First-principles data

NaPaCl5 [C2/c, monoclinic]; r2SCAN+rVV10; net spin moment: 0.0 μB/atom
Mo3AlC [Cmcm, orthorhombic]; r2SCAN; net spin moment: 0.0 μB/atom
CoNiZn [P-3m1, trigonal]; r2SCAN (remark: the magnetic order is undecided); net spin moment: 0.0 μB/atom
La5InSn2 [I4/mcm]; r2SCAN; net spin moment: 0.1 μB/atom
Ba3Y4O9 [R32, rhombohedral]; r2SCAN; net spin moment: 0.0 μB/atom
MnV4W [F-43m, cubic]; r2SCAN; net spin moment: 0.3 μB/atom
Sr3AlSbO7 [I4mm, tetragonal]; r2SCAN; net spin moment: 0.0 μB/atom
Y2MgBe2Si2O10 [P21/c]; r2SCAN; net spin moment: 0.0 μB/atom
rhombohedral perovskite lanthanum gallium oxide; r2SCAN+rVV10; net spin moment: 0.0 μB/atom
Sc4IrSb [P21/m, monoclinic]; r2SCAN; net spin moment: 0.2 μB/atom
Ba3ZrNb2O9 [P-3m1, trigonal]; r2SCAN; net spin moment: 0.0 μB/atom
Ru3Al2Si2 [I4/mmm]; r2SCAN; net spin moment: 0.0 μB/atom
Th3Cu4Si4 [Immm, orthorhombic]; r2SCAN; net spin moment: 0.0 μB/atom
Zr3Au2N2 [R-3m, rhombohedral]; r2SCAN; net spin moment: 0.0 μB/atom
Cu(OH)Cl [P21/c, monoclinic]; r2SCAN+rVV10; net spin moment: 0.0 μB/atom
Rb3CrO8 [I-42m, tetragonal], on the lattice of K3CrO8; vdW-DF2; net spin moment: 0.1 μB/atom
LiLuNiSi [F-43m, cubic], on the lattice of LiScNiSi; LDA; net spin moment: 0.0 μB/atom
Cr2CoB2 [Cmmm]; r2SCAN; net spin moment: 0.9 μB/atom
HfTi7Si8O28 [C2, monoclinic]; r2SCAN+U (remark: the magnetic order is undecided); net spin moment: 0.0 μB/atom
La3Co2Si4 [C2/m]; r2SCAN; net spin moment: 0.0 μB/atom
CuHgMn2O6 [C2/m, monoclinic]; r2SCAN+U; net spin moment: 0.0 μB/atom
TiTa5 [Cmmm]; r2SCAN; net spin moment: 0.0 μB/atom
Ga2Ti2Sn2O9 [P21, monoclinic]; r2SCAN; net spin moment: 0.0 μB/atom
Cr2PdPt9 [P4/mmm]; r2SCAN; net spin moment: 0.0 μB/atom
Li2HfTaIrPtGa2 [R3m, rhombohedral]; HSE06; net spin moment: 0.0 μB/atom
MoMnSi [P-62m, hexagonal]; r2SCAN; net spin moment: 0.3 μB/atom
MgMnO2 [P4/mmm]; PBEsol (remark: not the ground state); net spin moment: 1.1 μB/atom
CoRhGe2 [Pmc21]; r2SCAN; net spin moment: 0.0 μB/atom
NbCo3 [P63mc, hexagonal]; BEEF-vdW; net spin moment: 0.8 μB/atom; vs measured: NbCo3 (C15, Fd-3m): saturation moment per atom = 0.128 μB
MgZr2Ag [P4mm, tetragonal]; r2SCAN; net spin moment: 0.0 μB/atom
NaAgFeCl5 [C2/c, monoclinic]; r2SCAN+U+rVV10; net spin moment: 0.0 μB/atom
CdIn2GeN4 [I-42m, tetragonal]; r2SCANh; net spin moment: 0.0 μB/atom